CsV2OS2 (P4/mmm, No. 123)
functional: DFT (r2SCAN)
modulus of the vanadium nuclear quadrupole coupling e²Qq/h: 8.59 MHz
highest pure quadrupole resonance frequency of vanadium: 1.83 MHz
zz component of the S electric-field-gradient tensor in its principal axis system: -1.30 ×10²¹ V/m²
ηQ(S): 0.00
modulus of the sulfur nuclear quadrupole coupling e²Qq/h: 2.18 MHz
highest pure quadrupole resonance frequency of sulfur: 1.09 MHz

chalcopyrite ZnSnN2, electrons
functional: r2SCAN + spin-orbit coupling
remark: The undoped crystal's own electrons and holes change the coefficient by 10 μV/K or more up to 10¹⁸ per cm³ at 600 K and up to 10¹⁸ at 900 K, and the second set's often at heavier doping and lower temperature too. Those values hang on the gap, and on giving electrons and holes the same relaxation time. r2SCAN usually makes a gap too narrow. HSE06 gives these bands a gap of 1.18 eV
S at carrier concentration 1e+18 cm⁻³ and T = 600 K: -220 μV K⁻¹
S at carrier concentration 1e+19 cm⁻³ and T = 600 K: -100 μV K⁻¹

Rb5ErHfMo6O24 (R-3c, No. 167)
functional: hybrid DFT (HSE06)
remark: 4f levels left out
calculated Eg^dir: 5.35 eV

Cu3NbTe3S (R3m, No. 160)
functional: r2SCAN + spin-orbit coupling
remark: The undoped crystal's own electrons and holes change the coefficient by 10 μV/K or more up to 10¹⁸ per cm³ at 900 K, and the second set's often at heavier doping and lower temperature too. Those values hang on the gap, and on giving electrons and holes the same relaxation time. r2SCAN usually makes a gap too narrow. HSE06 gives these bands a gap of 1.39 eV
conductivity-to-relaxation-time ratio (undoped, a direction, 600 K): 0.00058 ×10¹⁸ per Ω m s
conductivity-to-relaxation-time ratio (undoped, a direction, 900 K): 0.023 ×10¹⁸ per Ω m s
σc/τ (undoped, 600 K): 0.00039 ×10¹⁸ per Ω m s
σc/τ (undoped, 900 K): 0.017 ×10¹⁸ per Ω m s

Cd3(AsO4)2 (P21/c), Si on As's site, site 4e at 0.08 0.64 0.89, in the growth that favours it most
functional: r2SCAN with HSE06 band edges
remark: further charges may be stable
defect formation energy with EF halfway between the VBM and CBM: 1.46 eV

Ca3Ce2TiP6 (C2/m, No. 12)
functional: DFT (r2SCAN)
DOS-weighted average of E − E_VBM over occupied P 3p states: -1.68 eV

C51H33Cl3O4S4 (P1, No. 1)
functional: r2SCAN+D3(BJ)
remark: doubtful: the cell isn't fully relaxed
electron effective mass m*: 5.72 m0

film of cubic MgAl2O4(100) on tetragonal HfO2(001)
functional: r2SCAN+rVV10
shortest interfacial contact distance: 1.80 angstrom

Hf2Rh5Pt (Pbam, No. 55)
functional: DFT (r2SCAN)
L* value: 72
CIELAB red-green coordinate a*: 16
colour coordinate b*: -11
chroma in the CIE L*a*b* colour space: 19

Ba3SrIrO6 (R-3c, No. 167)
functional: hybrid DFT (HSE06)
max abs(m) in Ir atomic spheres: 0.52 μB

AlVO4 (Cmm2, No. 35), temperature: 300
functional: Boltzmann equation in the hybrid HSE06
average κL at 300 K (HSE06, BTE): 15.10 W m⁻¹ K⁻¹
κL along the lowest-κL direction (HSE06, 300 K): 10.9 W m⁻¹ K⁻¹
κL anisotropy (max/min) at 300 K from the HSE06 phonon BTE: 1.76
mode-averaged relative phonon linewidth ⟨Γ/ω⟩ (HSE06 + BTE, 300 K): 2.15 %
off-diagonal fraction κOD/κL at 300 K from phonon Boltzmann transport at the HSE06 level: 3.29 %

CaMg2Sb2 (P-3m1, No. 164)
functional: r2SCANh
calculated VBM–CBM gap: 1.59 eV

Ta4C3P (R-3m, No. 166), with the lattice vectors of Zr4C3P
functional: PET-OMat-S (machine-learned potential)
G_VRH: 73.11 GPa
polycrystalline Young's modulus (Hill): 187.2 GPa
elastic tensor component C11: 254.3 GPa
elastic tensor component C12: 73.22 GPa
elastic tensor component C13: 83.68 GPa
elastic tensor component C33: 289.9 GPa

BaCuAgSn2 (I-4m2)
functional: DFT (r2SCAN)
density of states at the Fermi level: 0.37 per eV per atom

Ti5Co (Cmmm, No. 65)
functional: hybrid DFT (HSE06)
remark: without LO-TO splitting
ω_max(Γ): 272 cm-1

Yb(IO3)3 (P21/c)
functional: DFT (r2SCAN)
number of electrons in occupied 2p states per O atom: 4.9
DOS-weighted average of E − E_VBM over occupied O 2p states: -2.22 eV

LiCaUS4 (Imma, No. 74)
functional: r2SCAN+rVV10
formation energy: -1.78 eV/atom

CoNi4Rh4 (I4/mmm, No. 139)
functional: DFT (r2SCAN)
L* value: 88
CIELAB red-green coordinate a*: 0.00
colour coordinate b*: 2
chroma in the CIE L*a*b* colour space: 2

Sr2YWO6 (P21/c, No. 14)
functional: PBEsol+U
total (electronic + ionic) dielectric constant: 23.1

Cu3Sn (Cmcm, No. 63)
functional: DFT (r2SCAN)
450 nm reflectance: 61 %
550 nm reflectance: 56 %
633 nm reflectance: 50 %
650 nm reflectance: 50 %

botallackite (Cu2(OH)3Cl)
functional: r2SCAN+rVV10
Cu root mean square displacement (1D RMSD) at 0 K: 0.045 angstrom
O root mean square displacement (1D RMSD) at 0 K: 0.059 angstrom
H root mean square displacement (1D RMSD) at 0 K: 0.135 angstrom
Cl root mean square displacement (1D RMSD) at 0 K: 0.063 angstrom

BaZnGa3 (I-4m2, No. 119)
functional: DFT (r2SCAN)
compression modulus: 54 GPa

KNaSmTaO5 (P4/nmm, No. 129), Ti substituting for Ta
functional: hybrid DFT (HSE06)
remark: further charges may be stable; 4f levels left out
charge-state transition level (+/−) referenced to the VBM: 1.16 eV
charge-state transition level (+/−) under the CBM: 3.92 eV

Si3Ge2Sn (P3m1, No. 156)
functional: r2SCAN+SOC
volume per atom: 23.2 Å³/atom

MgAu4Zn2 (I4/mmm)
functional: DFT (r2SCAN)
density of states at the Fermi level: 0.26 per eV per atom

Sc4Ni3Ir (Pmmm)
functional: DFT (r2SCAN)
N_3d(EF) of Sc in states/(eV·Sc atom): 0.44
N_3d(EF) of Ni in states/(eV·Ni atom): 0.50
N_5d(EF) of Ir in states/(eV·Ir atom): 0.20

ordered Cd0.2Hg0.2Zn0.6Se (R3m, No. 160)
functional: MACE-MPA-0 (machine-learned potential)
G_VRH: 17.74 GPa
polycrystalline Young's modulus (Hill): 47.40 GPa
elastic tensor component C11: 75.42 GPa
elastic tensor component C12: 33.88 GPa
elastic tensor component C13: 30.85 GPa
elastic tensor component C33: 92.80 GPa

SrZn3Ga (I4mm, No. 107)
functional: DFT (PBEsol)
DOS within ~0.2 eV of EF: 0.450 states/eV per atom

BaAg2S2 (I41/amd)
functional: r2SCAN+rVV10
remark: without LO-TO splitting
ω_max(Γ): 337 cm-1

A15 Nb3Sn (Pm-3n, No. 223), (221) face
functional: DFT (r2SCAN)
E_surf: 2.07 J m-2

C12H21BrO3 (P-1, No. 2)
functional: hybrid DFT (HSE06)
calculated VBM–CBM gap: 5.92 eV

Pt3Se2 (R32, No. 155)
functional: DFT (r2SCAN)
interband part of Im ε(ω) at a photon energy of 0.5 eV: 19
interband part of Im ε(ω) at a photon energy of 0.75 eV: 39
interband part of Im ε(ω) at a photon energy of 1 eV: 58
interband part of Im ε(ω) at a photon energy of 1.25 eV: 41
interband part of Im ε(ω) at a photon energy of 1.5 eV: 35
interband part of Im ε(ω) at a photon energy of 2 eV: 20